Computed values

Q: What does r2SCAN+rVV10 give for KGdZnS3 (Cmcm)?
A: The hole effective mass along a is 0.44 m0, the m*h,b is 3.2 m0 and the effective mass of holes in the c direction is 7.3 m0.

Q: What does DFT-r2SCAN give for AlLaLi2O4 (#121)?
A: The effective mass of holes in the a–b plane is 2.5 m0 and the effective mass of holes in the c direction is 2.1 m0.

Q: What does DFT-r2SCAN give for Be4ClH7 (#31)?
A: The m*h,b is 1.9 m0, the hole effective mass along a is 7.3 m0 and the effective mass of holes in the c direction is 20 m0.

Task: estimate the DFT-r2SCAN result for BLaS3 (#11).
Answer: m*h,b 0.43 m0, hole eff. mass (3° from a) 0.50 m0 and mh* (3° from c*) 2.6 m0